Simulation summary

fluorite-type BaCl2 by GW (G0W0 from LDA) => calculated smallest direct gap 7.985 eV
NaCuO in I4/mmm, uniaxial [100] strain of +1.5% by CHGNet 0.3.0+D3(BJ) (machine-learned potential) => energy relative to the unstrained cell 0.509 meV/atom, uniaxial stress, positive in tension 0.716 GPa
CaPtBi in F-43m by DFT-PBEsol => logarithmic mean energy of the phonons that couple 8.9 meV, London penetration depth without defects 54 nm, coherence length without defects 1171 nm, product of λ and the phonons' mean square energy 55 meV²
ZrWSe5 in I4mm by DFT-PBEsol => volume 41 Å³ per atom
PbBr2Cl2 in C2/m by DD-RSH-CAM with spin-orbit coupling => calculated excess of the least direct gap over the band gap by DD-RSH-CAM 0.16 eV
BaSrNb2O6 in Fm-3m by optB88-vdW => density of states within about 0.4 eV of the Fermi level 0.245 states/eV per atom
CeMnSbO in P4/nmm by DFT-r2SCAN => density 6.56 g/cm³, energy above competing phases -72 meV/atom, cohesive energy 5.11 eV/atom
KInCl3F in P-6 by DFT-r2SCAN => formation energy -2.0 eV per atom
CsCuF4 in I4/mcm by DFT-r2SCAN => density 3.84 g/cm³, cohesive energy 3.49 eV/atom
Zn2BeO3 in Cmc2_1 by a calculation of effective masses (r2SCAN on HSE06's structure, without spin-orbit coupling) => hole mass in the lightest direction 1.25 mₑ, hole mass in the heaviest direction 3.48 mₑ, holes' distance to the next band at their edge 0.03 eV, electrons' least distance to the next band, among the states near their edge 4.01 eV, holes' least distance to the next band, among the states near their edge 0.00 eV
K3FeTe2O9 in P-1 by DFT-r2SCAN => density 4.35 g/cm³, energy above competing phases 3 meV/atom, cohesive energy 4.00 eV/atom
Zr2HCl6 in Amm2 by optB86b-vdW => magnetic moment 0.0 μB per atom
CmH2 in Fm-3m by DFT-r2SCAN => volume 13 Å³ per atom
Mo2SSe2Te in P3m1, (0001) in-plane biaxial strain of +1.5% by DFT (LDA) => lowest optical phonon at the zone centre (negative if imaginary) 27.57 cm⁻¹
thiogallate-type CdAl2Se4 by r2SCAN with independent particles and HSE06's gap, where absorption reaches 1 per μm => photon energy at which absorption reaches 1 per μm 3.12 eV
TaCBr in P3m1 by r2SCAN+rVV10 => volume 19 Å³ per atom
Cs3AlCl6 in Fm-3m by DFT-HSE06 => calculated band gap 6.2 eV
hexagonal close-packed Re, (0001) in-plane biaxial strain of +2.4% by DFT-PBE => density of states within about 0.2 eV of the Fermi level 0.950 states/eV per atom, energy relative to the unstrained cell 35.70 meV/atom, mean in-plane stress, positive in tension 14.98 GPa
LiCuMnSe2 in P2_1/m by DFT-r2SCAN => volume 19 Å³ per atom
In2AlN3 in I-4m2 by HSE06@PBE => calculated band gap 1.5 eV
CoTiF8 in C2/m by r2SCAN+U => calculated least direct gap 0.65 eV
Lu5NiPb3 in P6_3/mcm by PBEsol, Reuss's bound at 300 K => Reuss bulk modulus at 300 K by PBEsol 63 GPa
ZrTe3I2O18 in P-3 by DFT-r2SCAN => density 5.88 g/cm³, energy above competing phases 75 meV/atom, cohesive energy 3.70 eV/atom
RbFe2As2 in I4/mmm by DFT-PBEsol (remark: the magnetic order is undecided) => magnetic moment 0.0 μB per atom
Ag2SrSiS4 in I-42m by DFT-HSE06 => calculated least direct gap 2.45 eV, density 4.30 g/cm³, energy above competing phases -25 meV/atom; vs experiment: density 4.379 g/cm³ (tetragonal, X-ray density)
Heusler Ni2MnSn in Fm-3m, double counting: fixed, kelvin: 600 by PBEsol+DMFT at 600 K with a fixed double counting => magnetic ions' share of the states at the poorer edge of the gap by DMFT, taken as 0 if there is no gap or a wide band sets it 0.0 %
In2GeSiO6 in C2 by DFT-HSE06 => calculated least direct gap 3.26 eV, density 5.30 g/cm³, energy above competing phases 145 meV/atom
Sc3AlN4 in Pm-3m by PET-OMAD-S (machine-learned potential) => energy of mixing from ScN and AlN in the Fm-3m structure 126.3 meV/atom
4H-Ag in P6_3/mmc, (0001) in-plane biaxial strain of -1.5% by DFT (LDA) => calculated band gap 0.0 eV; vs experiment: unstrained Ag (Fm-3m): band gap 0 eV (a metal, no gap)
EuRe4B4 in P4_22_12 by DFT-PBE => density 13.26 g/cm³, energy above competing phases 10 meV/atom, cohesive energy 6.78 eV/atom, states at Fermi level 0.62 per eV per atom
perovskite NaMgF3 in Pnma by r2SCAN, of the electrons alone, at long wavelengths => refractive index 1.379, birefringence 0.001; vs experiment: refractive index 1.364 (neighborite, at 589 nm, mean, nearly isotropic), size of the birefringence 0.003 (neighborite, at 589 nm)
ZnSbAsO6 in P312 by DFT-HSE06 => magnetic moment 0.0 μB per atom